Q: What does OFR2 give for Al4Sn2TeS (space group I-4)?
A: The volume is 27 A^3/atom.

Task: estimate the PET-OMAD-S (machine-learned potential) result for Ge₂SiN₄ (space group #122) (ε_[001] = +1%, uniaxial).
Answer: volume 11 A^3/atom

Q: What does DFT (PBEsol) give for PbHfO₄ (space group #65)?
A: The volume is 13 A^3/atom.

Q: What does r2SCAN meta-GGA give for Pd₂TiMg₃ (space group #227)?
A: The volume is 18 A^3/atom.